TiAg (No. 12) by PET-MAD-S 1.6 (machine-learned potential) → unit cell volume (Z = 4) 136.2 Å³
scheelite-type calcium molybdenum oxide by MACE-MPA-0 (machine-learned potential) → unit cell volume 330.9 Å³, number of atoms in the cell 24